{"formula": "Y3CoO6", "sg": "R-3", "case": "temperature: 300", "xc": "Boltzmann equation in PET-MAD, on a structure that the potential relaxed and DFT didn't", "relative weight of the Wigner coherence term in κ_lat at room temperature (BTE with an ML interatomic potential) [%]": 4.03, "τ_4ph⁻¹/τ_tot⁻¹ for heat-carrying phonons at room temperature (machine-learned potential, Boltzmann equation) [%]": 2.1, "MLIP-BTE mean free path Λ50 at 50% thermal conductivity accumulation at room temperature [nm]": 77.7, "lattice contribution to the a-axis thermal conductivity at room temperature (MLFF + BTE) [W m-1 K-1]": 11.09, "bb component of the lattice thermal conductivity tensor at room temperature (BTE with MLIP force constants) [W m-1 K-1]": 11.09, "phonon thermal conductivity along the c axis at room temperature from the BTE with an ML potential [W m-1 K-1]": 8.30}
{"formula": "Rb2Si2O5", "sg": "I41/a", "case": "temperature: 300", "xc": "Boltzmann equation in PET-MAD, on a structure that the potential relaxed and DFT didn't", "relative weight of the Wigner coherence term in κ_lat at room temperature (BTE with an ML interatomic potential) [%]": 22.06, "τ_4ph⁻¹/τ_tot⁻¹ for heat-carrying phonons at room temperature (machine-learned potential, Boltzmann equation) [%]": 12.0, "MLIP-BTE mean free path Λ50 at 50% thermal conductivity accumulation at room temperature [nm]": 9.1, "lattice contribution to the a-axis thermal conductivity at room temperature (MLFF + BTE) [W m-1 K-1]": 0.98, "bb component of the lattice thermal conductivity tensor at room temperature (BTE with MLIP force constants) [W m-1 K-1]": 0.98, "phonon thermal conductivity along the c axis at room temperature from the BTE with an ML potential [W m-1 K-1]": 0.72}
{"formula": "As2O5 (diarsenic pentoxide)", "sg": "P212121", "case": "temperature: 300", "xc": "Boltzmann equation in PET-MAD, on a structure that the potential relaxed and DFT didn't", "relative weight of the Wigner coherence term in κ_lat at room temperature (BTE with an ML interatomic potential) [%]": 6.89, "τ_4ph⁻¹/τ_tot⁻¹ for heat-carrying phonons at room temperature (machine-learned potential, Boltzmann equation) [%]": 12.2, "MLIP-BTE mean free path Λ50 at 50% thermal conductivity accumulation at room temperature [nm]": 24.9, "lattice contribution to the a-axis thermal conductivity at room temperature (MLFF + BTE) [W m-1 K-1]": 11.92, "bb component of the lattice thermal conductivity tensor at room temperature (BTE with MLIP force constants) [W m-1 K-1]": 2.63, "phonon thermal conductivity along the c axis at room temperature from the BTE with an ML potential [W m-1 K-1]": 3.49}